First-principles data

- In4Ga4Sb7As in Pm: GGA-PBE unit-cell volume 519.3 Å³, number of formula units Z 1
- orthorhombic Fe4NbB2 in #65: MACE-MPA-0 (machine-learned potential) (remark: doubtful: it relaxed to a cell whose proportions differ from the given one's by over 8%) unit-cell volume (Z = 2) 143.3 Å³
- LiTlS in P4/nmm: r²SCAN+rVV10 unit-cell volume 128.2 Å³, number of formula units Z 2
- orthorhombic Ti2ZrN3 in #71: GGA-PBE unit-cell volume 126.3 Å³, number of formula units Z 2
- trigonal Cd2SrN2 in #164: GGA-PBEsol unit-cell volume (5 atoms) 81.37 Å³, volume per atom 16.27 Å³
- face-centered cubic Pd: r²SCAN unit-cell volume (4 atoms) 59.71 Å³, volume per atom 14.93 Å³
- trigonal Cd3MgSeTe3 in #156: LDA unit-cell volume (8 atoms) 250.0 Å³
- hexagonal Sn3Ca5 in #193: r²SCAN unit-cell volume 516.5 Å³, number of atoms in the cell 16
- tetragonal CuNiCo in #99: BEEF-vdW unit-cell volume 68.71 Å³, number of atoms in the cell 6
- rhombohedral LiSi2C2 in #166: r²SCAN unit-cell volume (hexagonal axes, 30 atoms) 314.1 Å³
- rhombohedral ZnAg2La4Mg in #166: PET-OMat-S (machine-learned potential) unit-cell volume (hexagonal axes, 24 atoms) 684.6 Å³
- monoclinic Sc4CI5 in #12: r²SCAN+rVV10 unit-cell volume 551.6 Å³, number of formula units Z 2
- trigonal Ta3Al7N12 in #157: GGA-PBEsol unit-cell volume (22 atoms) 242.7 Å³, volume per atom 11.03 Å³
- Pb2HfNbO6 in Fm-3m: r²SCAN unit-cell volume (40 atoms) 547.1 Å³
- monoclinic AgNH3Br in #11: r²SCAN+rVV10 unit-cell volume 160.2 Å³, number of atoms in the cell 12, volume per atom 13.35 Å³
- mullite-type Mn2NdO5: r²SCAN+U unit-cell volume (32 atoms) 372.5 Å³